Simulation summary

We ran r2SCAN meta-GGA on YPt2Si2 (Fmmm, orthorhombic) and found that its distance between nearest silicon atoms is 2.34 Å, its minimum platinum–silicon bond distance d_min is 2.46 Å and its minimum yttrium–silicon bond distance d_min is 3.03 Å. We ran r2SCAN meta-GGA on Ni9Se8 (Fm-3m, cubic) and found that its minimum nickel–selenium bond distance d_min is 2.30 Å. When C2H2N4O3 (P21/c, monoclinic) is calculated with r²SCAN+rVV10, the minimum hydrogen–nitrogen bond distance d_min is 1.02 Å, the minimum oxygen–nitrogen bond distance d_min is 1.22 Å, the minimum carbon–oxygen bond distance d_min is 1.23 Å and the minimum carbon–nitrogen bond distance d_min is 1.30 Å. We ran r2SCAN meta-GGA on ScNb3Fe8 (R3m, rhombohedral) and found that its distance between nearest iron atoms is 2.44 Å, its minimum niobium–iron bond distance d_min is 2.84 Å and its minimum scandium–iron bond distance d_min is 2.87 Å. When Zr2PdPt5 (Pbam, orthorhombic) is calculated with r2SCAN meta-GGA, the minimum zirconium–platinum bond distance d_min is 2.83 Å, the minimum palladium–platinum bond distance d_min is 2.84 Å and the distance between nearest platinum atoms is 2.84 Å. We ran r2SCAN meta-GGA on MgTi6Pd12 (R-3) and found that its minimum titanium–palladium bond distance d_min is 2.60 Å and its minimum magnesium–palladium bond distance d_min is 2.81 Å. We ran r²SCAN+U on Tl2NpI2Br4 (C2/m) and found that its minimum neptunium–bromine bond distance d_min is 2.77 Å, its minimum neptunium–iodine bond distance d_min is 3.01 Å and its minimum thallium–bromine bond distance d_min is 3.40 Å. We ran r2SCAN meta-GGA on Mg4RhIrSn2 (P-6m2) and found that its minimum iridium–tin bond distance d_min is 2.62 Å, its minimum rhodium–tin bond distance d_min is 2.62 Å, its minimum magnesium–iridium bond distance d_min is 2.81 Å and its minimum magnesium–rhodium bond distance d_min is 2.82 Å. When Zr8Cu (I4/mmm, tetragonal) is calculated with r2SCAN meta-GGA, the minimum zirconium–copper bond distance d_min is 3.09 Å and the distance between nearest zirconium atoms is 3.11 Å. When 1T-Gd2CCl2 (P-3m1) is calculated with r²SCAN+rVV10, the minimum gadolinium–carbon bond distance d_min is 2.56 Å and the minimum gadolinium–chlorine bond distance d_min is 2.78 Å. We ran r2SCAN meta-GGA on TlSmMo2O8 (P4/nnc, tetragonal) and found that its minimum molybdenum–oxygen bond distance d_min is 1.77 Å, its minimum samarium–oxygen bond distance d_min is 2.42 Å and its minimum thallium–oxygen bond distance d_min is 3.01 Å. When BiIBr4 (C2/c, monoclinic) is calculated with r²SCAN+rVV10, the minimum iodine–bromine bond distance d_min is 2.72 Å and the minimum bismuth–bromine bond distance d_min is 2.82 Å. When Pu2H3Se (P63/mmc, hexagonal) is calculated with r2SCAN meta-GGA, the minimum plutonium–hydrogen bond distance d_min is 2.31 Å, the distance between nearest hydrogen atoms is 2.49 Å and the minimum plutonium–selenium bond distance d_min is 3.03 Å. When Sr2MgMoN4 (Pmmn, orthorhombic) is calculated with r2SCAN meta-GGA, the minimum molybdenum–nitrogen bond distance d_min is 1.85 Å, the minimum magnesium–nitrogen bond distance d_min is 2.06 Å and the minimum strontium–nitrogen bond distance d_min is 2.51 Å. When Fr2PbCl6 (Fm-3m, cubic) is calculated with r²SCAN+rVV10, the minimum lead–chlorine bond distance d_min is 2.55 Å and the minimum francium–chlorine bond distance d_min is 3.71 Å. When Sr2PtNpO6 (C2/m) is calculated with r2SCAN meta-GGA, the minimum neptunium–oxygen bond distance d_min is 1.95 Å, the minimum platinum–oxygen bond distance d_min is 2.01 Å and the minimum strontium–oxygen bond distance d_min is 2.45 Å.